Simulation summary

TiTaN2 in R-3m, double counting: following, bands: r2scan, kelvin: 600, wavelength: 633 by r²SCAN+DMFT at 600 K with no U on the anions => band gap in the paramagnetic state (DMFT optics) 0.0 eV, reflectance at a wavelength of 633 nm from dynamical mean-field theory 86 %, α(633 nm) from DMFT 86.1 per μm, DMFT optical spectral weight below 0.5 eV relative to band theory 90 %, solar absorptance αs of the smooth metallic surface (DMFT) 15 %, T_vis of a 10 nm film from DMFT 42.8 %
FeRhO3 in R3c, u: 5.2, double counting: following, bands: pbesol, kelvin: 600, wavelength: 633 by PBEsol+DMFT at 600 K with U = 5.2 eV and no U on the anions => band gap in the paramagnetic state (DMFT optics) 0.7 eV, reflectance at a wavelength of 633 nm from dynamical mean-field theory 30 %, α(633 nm) from DMFT 15.6 per μm, DMFT absorption onset (α = 5 μm⁻¹) in the insulating state 1.0 eV, DMFT solar absorptance of an insulating film 200 nm thick 84 %
Ni2In3SnO8 in C2/m, double counting: following, bands: r2scan, kelvin: 600, wavelength: 5000 by r²SCAN+DMFT at 600 K with no U on the anions => band gap in the paramagnetic state (DMFT optics) 0.0 eV, reflectance at a wavelength of 5000 nm from dynamical mean-field theory 92 %, α(5000 nm) from DMFT 26.2 per μm, DMFT optical spectral weight below 0.5 eV relative to band theory 91 %, DMFT solar absorptance of a flat surface 75 %, T_vis of a 10 nm metal film from DMFT 90 %
Fe5Ni7 in P4/mmm, double counting: fixed, bands: r2scan, kelvin: 600, wavelength: 5000 by r²SCAN+DMFT at 600 K with a fixed double counting => band gap in the paramagnetic state (DMFT optics) 0.0 eV, reflectance at a wavelength of 5000 nm from dynamical mean-field theory 87 %, α(5000 nm) from DMFT 35.3 per μm, DMFT optical spectral weight below 0.5 eV relative to band theory 58 %, DMFT solar absorptance of a flat surface 28.4 %, T_vis of a 10 nm metal film from DMFT 23 %
FeAl2Si in P42/mnm, double counting: fixed, bands: r2scan, kelvin: 600, wavelength: 5000 by r²SCAN+DMFT at 600 K with a fixed double counting => band gap in the paramagnetic state (DMFT optics) 0.0 eV, reflectance at a wavelength of 5000 nm from dynamical mean-field theory 86 %, α(5000 nm) from DMFT 27.6 per μm, DMFT optical spectral weight below 0.5 eV relative to band theory 96 %, DMFT solar absorptance of a flat surface 51 %, T_vis of a 10 nm metal film from DMFT 24 %